First-principles data

| crystal | space group | system | method | result |
|---|---|---|---|---|
| rhombohedral Sr2EuV2O8 | R-3m, rhombohedral | - | DFT-r2SCAN | CBM effective mass 2.20 m_e |
| cubic Hf2CoIn | Fm-3m, cubic | (110) facet | DFT-r2SCAN | E_surf 1.53 J/m2 |
| rhombohedral Sr3Pt8In | R3m, rhombohedral | - | DFT-r2SCAN | incompressibility 138 GPa |
| monoclinic Li4Ba2SrCaBi4 | C2/m, monoclinic | - | DFT-HSE06 | E_form -0.97 eV/atom |